Calculated properties

BaGeN2 (Cmce, No. 64) was studied in Meep, on r2SCAN with the gap of HSE06, where its wire-grid extinction ratio at 193 nm equals 36.5 dB and its wire-grid transmittance at 193 nm equals 23 %.
The point defect Mo_Al in alpha-alumina (R-3c, No. 167) was studied in HSE, where its transition level above valence band (+3/+2) equals 1.43 eV, its transition level below conduction band (+3/+2) equals 6.66 eV, its transition level above valence band (+2/+1) equals 2.25 eV, its transition level below conduction band (+2/+1) equals 5.84 eV, its transition level above valence band (+1/0) equals 3.43 eV and its transition level below conduction band (+1/0) equals 4.66 eV.
Within HSE06+D3(BJ), C8H9NOSe (P-1, No. 2) (at 1.5 GPa) is found to have a volume of 9.1 Å³ per atom.
Within r2SCAN+rVV10, InAs(110) deposited on cubic CdS(110) is found to have a work of separation of 1.24 J/m², a shortest distance across of 2.55 Å and an interface dipole of -0.277 eV.
Within r²SCAN, O4Ra2Th (Pbam, No. 55) is found to have an energy above hull of 2 meV/atom, a cohesive energy of 6.16 eV/atom, a density of 8.65 g/cm³ and a formation energy with spin-orbit coupling of -3.269 eV/atom.
ClCuO2Sr2 (R-3m, No. 166) (at 300 K) was studied in r²SCAN, where its lattice thermal conductivity within one 100 nm grain (a) equals 3.8 W/(m K), its lattice thermal conductivity within one 100 nm grain (b) equals 3.8 W/(m K) and its lattice thermal conductivity within one 100 nm grain (c) equals 2.9 W/(m K).
Within r²SCAN, AuCaSi3Sr (Fmmm, No. 69) is found to have an elastic constant (C11) of 198 GPa, an elastic constant (C12) of 22.9 GPa, an elastic constant (C13) of 52.0 GPa, an elastic constant (C22) of 106 GPa, an elastic constant (C23) of 22.2 GPa and an elastic constant (C33) of 198 GPa.
Al2HgSe3Te (P1, No. 1) was studied in r2SCAN+rVV10, where its electron density of states mass equals 0.21 m_e, its effective density of conduction states at 300 K equals 2.4e+18 per cm³, its distance to the next conduction band equals 1.40 eV, its hole mass equals 0.99 m_e, its hole density of states mass equals 2.3 m_e and its effective density of valence states at 300 K equals 9e+19 per cm³.
La12Pd5In (Immm) was studied in r²SCAN, where its nearest neighbours (La–Pd) equals 2.86 Å and its nearest neighbours (La–In) equals 3.55 Å.
Within PBEsol+D3(BJ), CsIO6Sr2 (R-3, No. 148) is found to have a static permittivity of 9.4.
Rb2VF6 (Immm) was studied in r2SCAN+U, where its net moment equals 0.11 μB per atom.
CsO2Tl (R-3m, No. 166) was studied in r²SCAN (remark: without LO-TO splitting), where its top optical phonon equals 412 cm⁻¹.
The (0001) surface of ZnAl2 (P-3m1) was studied in RPBE (remark: on the Al side of (0001), nearest to Al), where its barrier to splitting gaseous CO2 in RPBE equals 0.701 eV.
HfMg2N4Sn (P2/m, No. 10) was studied in r²SCAN, where its field gradient Vzz (Hf) equals 8.25 ×10²¹ V/m², its field gradient's asymmetry (Hf) equals 0.51, its quadrupole coupling size (Hf) equals 673 MHz, its highest NQR line (Hf) equals 140 MHz, its field gradient Vzz (Sn) equals 3.33 ×10²¹ V/m² and its field gradient's asymmetry (Sn) equals 0.46.
Measurements on SiO2 (amorphous) find a refractive index of 1.46 (infrared) and an electronic permittivity of 2.13 (293 K, square of refractive index). Measurements on SiO2 (quartz, P3121) find a size of the birefringence of 0.00911 (single crystal, at 589 nm). silica (SiO2) (I-42d, No. 122) was studied in r2SCAN shifted to the HSE06 gap, where its refractive index at long wavelengths equals 1.45, its electronic permittivity equals 2.11, its refractive index at 589 nm equals 1.46, its birefringence at long wavelengths equals 0.005, its birefringence at 589 nm equals 0.005 and its Abbe number equals 91.
Within r2SCAN+rVV10, IMoTaTe3 (Pmna, No. 53) is found to have an energy of formation of -0.34 eV per atom.
Interstitial S in AgInS2 (Pna21) was studied in r2SCAN with HSE06 band edges, where its transition level above valence band (+1/0) equals 0.45 eV and its transition level below conduction band (+1/0) equals 1.15 eV.
Within HSE06 + SOC, p-type carriers in ilmenite-type zinc metagermanate (R-3, No. 148) is found to have a highest power factor over relaxation time (300 K) of 36 ×10¹⁰ W/(m K² s), a highest power factor over relaxation time (600 K) of 55 ×10¹⁰ W/(m K² s) and a highest power factor over relaxation time (900 K) of 60 ×10¹⁰ W/(m K² s).
Within r²SCAN, CsCl-type TmZn is found to have a permittivity at 633 nm (ε1) of 2.0 and a permittivity at 633 nm (ε2) of 18.
barium iron tantalate (Ba2FeTaO6) (Fm-3m, No. 225) (at 300 K) was studied in r2SCAN+U, where its cubic forces at classical thermal displacements percent of harmonic equals 15, its four phonon percent of heat carrying phonons scattering equals 7 and its tunnelling percent of conductivity equals 6.
Co2NbPt2Ru2Ta (Pmmm, No. 47) (1 + 1 superlattice) was studied in MACE-MPA-0 (machine-learned potential), where its bulk modulus equals 273 GPa.
Ti4W5 (P-3m1, No. 164) (+2% biaxial strain in the (10-10) plane) was studied in HSE03, where its density of states within about 0.2 eV of the Fermi level equals 1.050 states/eV per atom, its energy relative to the unstrained cell equals 11.68 meV/atom and its mean in-plane stress, positive in tension equals 5.348 GPa.
Measurements on Hf0.5Ti0.5O2 (orthorhombic, Pbcn) find an optical gap of 3.42 eV (film, annealed, indirect allowed transition, XPS Hf:Ti 0.38:0.62, optical absorption). ordered Hf0.5Ti0.5O2 (Pm, No. 6) was studied in QSGW, where its calculated band gap equals 4.63 eV.
Within vdW-DF2, TiTaCu (P4/nmm) is found to have an energy of formation of -0.07 eV per atom.